First-principles data

DFT-HSE06 gives Mn2MoF7 (C2221) a cell volume V (40 atoms) of 542.0 Å³.